First-principles data

With PET-MAD-S 1.6 (machine-learned potential), we obtain for chalcopyrite CuGaTe2 (I-42d) a conventional cell volume of 438.8 Å³, a number of formula units Z of 4 and a volume per atom of 27.43 Å³.
With PET-OMat-S (machine-learned potential), we obtain for orthorhombic MoReS₂Te₂ (Imm2) a conventional cell volume (Z = 4) of 532.8 Å³.
With LAK, we obtain for 1T-platinum(IV) sulfide a conventional cell volume of 62.31 Å³ and a number of atoms in the cell of 3.
With r2SCAN meta-GGA, we obtain for cubic Mg₄Rh₇As₆ (Im3̄m) a conventional cell volume (Z = 2) of 528.4 Å³.